Calculated properties

Ga₃BNAs₃ [Amm2]
functional: BEEF-vdW
unit cell volume: 290.7 Å³
number of formula units Z: 2